## L12 FePt3
r2SCAN meta-GGA results
unit cell volume (Z = 1): 58.84 Å³

## Cu6Rh (No. 166)
DFT-LDA results
unit cell volume (hexagonal axes, 21 atoms): 237.9 Å³
volume per atom: 11.33 Å³

## zinc-blende BiGa
PET-OMAD-S (machine-learned potential) results
unit cell volume: 253.2 Å³
number of formula units Z: 4

## Zn2SeTe (R3m)
SevenNet-l3i5 (machine-learned potential) results
unit cell volume (hexagonal axes): 319.6 Å³
number of atoms in the cell: 12
volume per atom: 26.64 Å³

## CuHf4Sc (No. 123)
PET-MAD-S 1.6 (machine-learned potential) results
unit cell volume: 125.4 Å³
number of atoms in the cell: 6

## HfRhZr (No. 129)
r2SCAN meta-GGA results
unit cell volume: 113.5 Å³
number of formula units Z: 2
volume per atom: 18.91 Å³

## GeHf2O8Sn (No. 35)
SevenNet-0+D3(BJ) (machine-learned potential) results
unit cell volume: 282.3 Å³
number of formula units Z: 2

## LiBiTeO6 (R3)
optB86b-vdW results
unit cell volume (hexagonal axes, Z = 3): 368.8 Å³

## P4Sr3 (No. 43)
r2SCAN+rVV10 results
unit cell volume (56 atoms): 1441 Å³

## N4Sc3Ti (No. 221)
r2SCAN meta-GGA results
unit cell volume (8 atoms): 86.53 Å³
volume per atom: 10.82 Å³

## CuNiSrZn (No. 160)
r2SCAN meta-GGA results
unit cell volume (hexagonal axes, Z = 3): 238.4 Å³

## Ba2OSn2Y2 (No. 139)
r2SCAN meta-GGA results
unit cell volume (14 atoms): 427.4 Å³